DFT results

## orthorhombic Fe₂MnPd (Cmmm)
HSE06 results
remark: not the ground state
total magnetic moment per formula unit: 10.95 μB